Computed values

## Ba2Ga2Ge2As (C2/m)
r²SCAN results
enthalpy of formation: -0.6 eV/atom

## SnPtSSe3 (Pm)
r²SCAN+D3(BJ) results
enthalpy of formation: -0.5 eV/atom

## MnRh2Ir (P4/mmm)
r²SCAN results
enthalpy of formation: -0.2 eV/atom

## BaPt3 (R-3m)
SOGGA11 results
enthalpy of formation: -0.6 eV/atom